First-principles data

10H-ZnS, P replacing S (P_S), site 2b at 1/3 2/3 0.88 by HSE => ε(0/+1) − Ev 0.53 eV, Ec − ε(0/+1) 2.86 eV, ε(-1/0) − Ev 0.94 eV, Ec − ε(-1/0) 2.44 eV [lab value: ZnS (phase not stated): defect level above the valence band = 550 meV (for P, acceptor)]
hexagonal La₂O₃ (P3̄m1, No. 164), N–Si defect pair (N_O–Si_La) by r²SCAN => ε(+2/+3) − Ev 1.22 eV, ε(0/+2) − Ev 1.32 eV, ε(-2/0) − Ev 4.06 eV
a-O₀.₆₆₆₇Hf₀.₁₆₆₇Si₀.₁₆₆₇, Zr replacing Si (Zr_Si), mean over sites by r²SCAN (remark: the same calculation in HSE06 failed its lab check; a learned potential made the glass) => ε(0/+1) − Ev 0.03 eV, ε(-1/0) − Ev 4.52 eV
cubic ordered ZnSe₀.₂₅S₀.₇₅ (P4̄3m, No. 215), Sm replacing Zn (Sm_Zn) by HSE (remark: 4f levels left out) => ε(0/+1) − Ev 3.03 eV, Ec − ε(0/+1) 0.03 eV
a-O₀.₆₂₅Al₀.₂₅Hf₀.₁₂₅, Al self-interstitial (Alᵢ), mean over sites by r²SCAN (remark: the same calculation in HSE06 failed its lab check; a learned potential made the glass) => ε(+2/+3) − Ev 3.55 eV, ε(+1/+2) − Ev 3.30 eV, ε(+1/+3) − Ev 3.43 eV
orthorhombic CsHoCdTe₃ (Cmcm, No. 63), Cd-on-Cs antisite defect (Cd_Cs) by HSE (remark: 4f levels left out) => ε(0/+1) − Ev 0.84 eV, Ec − ε(0/+1) 1.36 eV, ε(-1/0) − Ev 0.90 eV, Ec − ε(-1/0) 1.29 eV
triclinic ordered Ga₁.₇₅Al₀.₂₅O₃ (P1̄, No. 2), O-site vacancy (V_O), site 2i at 0.45 0.22 0.44 by r2SCAN with HSE06 band edges (remark: further charges may be stable) => ε(0/+2) − Ev 2.85 eV, Ec − ε(0/+2) 1.53 eV
α-Al2O3 (R-3c), Al vacancy by HSE (remark: the host may rearrange around v_Al(+1); v_Al can rearrange into a lower defect) => ε(0/+1) − Ev 1.10 eV, Ec − ε(0/+1) 7.01 eV
triclinic Au(SeO₃)Cl (P1̄, No. 2), Cl self-interstitial (Clᵢ) by HSE => ε(0/+1) − Ev 1.90 eV, Ec − ε(0/+1) 0.86 eV, ε(-1/0) − Ev 2.37 eV, Ec − ε(-1/0) 0.39 eV
stibnite-type BiSbSe₃, Se self-interstitial (Seᵢ) by r2SCAN+rVV10 with HSE06 band edges (remark: further charges may be stable) => ε(+3/+4) − Ev 0.18 eV, Ec − ε(+3/+4) 1.16 eV, ε(+2/+3) − Ev 0.21 eV, Ec − ε(+2/+3) 1.12 eV, ε(0/+2) − Ev 0.51 eV, Ec − ε(0/+2) 0.83 eV
hexagonal SiC (P6₃mc, No. 186), P replacing C (P_C), site 2a at 0 0 0.3 by r2SCAN with HSE06 band edges (remark: further charges may be stable) => ε(0/+1) − Ev 2.80 eV, Ec − ε(0/+1) 0.07 eV [lab value: SiC (4H, P63mc): defect level below the conduction band = 93 meV (for P, donor), defect level below the conduction band = 53 meV (for P, donor, hexagonal site, electrical measurements)]
o-HfO₂ (Pca2₁, No. 29), Sr–Ti defect pair (Sr_Hf–Ti_Hf) by r²SCAN (remark: the host may rearrange around Sr_Hf–Ti_Hf(+1); the host may rearrange around Sr_Hf–Ti_Hf(0)) => ε(0/+1) − Ev -0.01 eV
wurtzite GaAs (P63mc), O on As's site by r2SCAN with HSE06 band edges (remark: further charges may be stable) => ε(-1/+1) − Ev 0.90 eV, Ec − ε(-1/+1) 0.45 eV
monoclinic SrZn₂(AsO₄)₂ (P2₁/c, No. 14), Li replacing Sr (Li_Sr) by r2SCAN with HSE06 band edges => ε(-1/0) − Ev 1.55 eV, Ec − ε(-1/0) 3.52 eV
ZnSO4 (Pnma), N on O's site, site 4c at 0.35 0.25 0.45 by HSE (remark: By its imaginary polar vibration the perfect crystal would distort at 0 K, and these numbers are for the undistorted form) => ε(0/+1) − Ev 0.80 eV, Ec − ε(0/+1) 5.43 eV, ε(-1/0) − Ev 2.22 eV, Ec − ε(-1/0) 4.01 eV
monoclinic Sb₂Se₃ (C2/m, No. 12), H at an interstitial site (Hᵢ) by r2SCAN+rVV10 with HSE06 band edges => ε(-1/+1) − Ev 0.56 eV, Ec − ε(-1/+1) 0.28 eV
chalcopyrite CuAlS₂, N replacing S (N_S) by HSE => ε(-1/0) − Ev 0.65 eV, Ec − ε(-1/0) 2.51 eV
monoclinic ordered CuAlTe₁.₅S₀.₅ (C2, No. 5), Co replacing Cu (Co_Cu) by r2SCAN+rVV10 with HSE06 band edges (remark: further charges may be stable) => ε(0/+1) − Ev 0.61 eV, Ec − ε(0/+1) 1.45 eV
cubic ordered Ga₀.₂₅Al₀.₇₅P (P4̄3m, No. 215), P self-interstitial (Pᵢ) by r2SCAN with HSE06 band edges => ε(+1/+3) − Ev 0.15 eV, Ec − ε(+1/+3) 2.16 eV, ε(0/+1) − Ev 1.26 eV, Ec − ε(0/+1) 1.05 eV, ε(-1/0) − Ev 1.33 eV, Ec − ε(-1/0) 0.98 eV
amorphous Ta2O5, Bi on Ta's site, mean over sites by r²SCAN (remark: the same calculation in HSE06 failed its lab check; a learned potential made the glass) => ε(-2/+1) − Ev 0.93 eV
3R-WSe₂, W-site vacancy (V_W) by r2SCAN+rVV10 with HSE06 band edges (remark: further charges may be stable) => ε(-3/-2) − Ev 1.36 eV, Ec − ε(-3/-2) 0.18 eV
tetragonal ordered Hg₀.₅Cd₀.₂₅Zn₀.₂₅S (I4̄2m, No. 121), Hg-on-Cd antisite defect (Hg_Cd) by DD-RSH-CAM (remark: further charges may be stable) => ε(0/+2) − Ev 0.22 eV, Ec − ε(0/+2) 1.51 eV
monoclinic ordered Sc₀.₁₂₅Al₀.₈₇₅N (Cm, No. 8), N-site vacancy (V_N), site 2a at 0.76 0 0.65 by DD-RSH-CAM (remark: further charges may be stable) => ε(-1/0) − Ev 4.88 eV, Ec − ε(-1/0) 1.19 eV, ε(-2/-1) − Ev 5.70 eV, Ec − ε(-2/-1) 0.37 eV
hexagonal LiMg₂RuH₇ (P6₃/mmc, No. 194), Tb replacing Li (Tb_Li) by r2SCAN with HSE06 band edges (remark: further charges may be stable; 4f levels left out) => ε(+1/+2) − Ev 3.67 eV, Ec − ε(+1/+2) 0.88 eV
a-O₀.₆Ga₀.₄, Ag at an interstitial site (Agᵢ), mean over sites by r²SCAN (remark: the same calculation in HSE06 failed its lab check; a learned potential made the glass) => ε(+1/+2) − Ev 0.21 eV
triclinic Ba₂YAlSe₅ (P1̄, No. 2), Y-on-Al antisite defect (Y_Al) by r2SCAN+rVV10 with HSE06 band edges => ε(0/+1) − Ev 0.35 eV, Ec − ε(0/+1) 2.18 eV
orthorhombic Rb₄Mg₃H₁₀ (Cmce, No. 64), Er replacing Mg (Er_Mg), site 8f at 0 0.12 0.84 by HSE (remark: 4f levels left out) => ε(0/+1) − Ev 3.05 eV, Ec − ε(0/+1) 1.41 eV, ε(-1/0) − Ev 4.15 eV, Ec − ε(-1/0) 0.32 eV
monoclinic GaAl₂Sb₃ (Cc, No. 9), Mg replacing Ga (Mg_Ga) by r2SCAN+rVV10 with HSE06 band edges => ε(-1/0) − Ev 0.03 eV, Ec − ε(-1/0) 1.56 eV
tetragonal Ga₂TeSe₂ (I4₁md, No. 109), Te-on-Ga antisite defect (Te_Ga) by DD-RSH-CAM (remark: From another starting structure this defect rearranged the whole cell, so a lower form exists, its energies are upper limits, and its levels may be wrong) => ε(+2/+3) − Ev 0.16 eV, Ec − ε(+2/+3) 2.79 eV, ε(+1/+2) − Ev 0.28 eV, Ec − ε(+1/+2) 2.67 eV, ε(0/+1) − Ev 0.95 eV, Ec − ε(0/+1) 2.00 eV
monoclinic BaPd(SO₄)₂ (C2/m, No. 12), Ba-site vacancy (V_Ba) by r2SCAN with HSE06 band edges (remark: further charges may be stable) => ε(-2/-1) − Ev 2.25 eV, Ec − ε(-2/-1) 1.08 eV
orthorhombic SrZrO₃ (Pnma, No. 62), Li replacing Sr (Li_Sr) by HSE => ε(+1/+2) − Ev 0.74 eV, Ec − ε(+1/+2) 4.57 eV, ε(-1/+1) − Ev 0.83 eV, Ec − ε(-1/+1) 4.49 eV
InAl7N8 (Cm), Mg on In's site by r2SCAN with HSE06 band edges (remark: further charges may be stable) => ε(-1/0) − Ev 0.96 eV, Ec − ε(-1/0) 3.57 eV